cubic Ba$_2$LuAsO$_6$ [Fm$\bar{3}$m, no. 225] was studied in DFT-HSE06, where its volume of the unit cell equals 535.6 Å³ and its number of atoms in the cell equals 40.
SnBaF4 [P4/nmm] was studied in PET-OMat-S+D3(BJ) (machine-learned potential), where its unit cell volume (Z = 2) equals 209.5 Å³ and its volume per atom equals 17.46 Å³.
monoclinic HfZrN$_2$ [C2/m, no. 12] was studied in DFT-r2SCAN, where its unit cell volume equals 282.8 Å³ and its number of formula units Z equals 6.
Within CHGNet 0.3.0 (machine-learned potential), Pt8SeS7 [P1] is found to have a unit cell volume of 287.1 Å³ and a number of formula units Z of 1.
Within DFT-r2SCAN, orthorhombic BeCd$_2$Zn$_2$Te$_5$ [Imm2, no. 44] is found to have a cell volume V (Z = 2) of 596.6 Å³.
orthorhombic Cu$_3$BrCl$_2$ [Imm2, no. 44] was studied in r²SCAN+rVV10, where its cell volume (12 atoms) equals 238.8 Å³.
Within SevenNet-l3i5 (machine-learned potential), rhombohedral Au$_4$InAg [R3, no. 146] is found to have a cell volume V (hexagonal axes) of 337.0 Å³ and a number of formula units Z of 3.
trigonal Ga$_3$AlPAs$_3$ [P3m1, no. 156] was studied in DFT-r2SCAN, where its volume of the conventional unit cell (8 atoms) equals 177.2 Å³.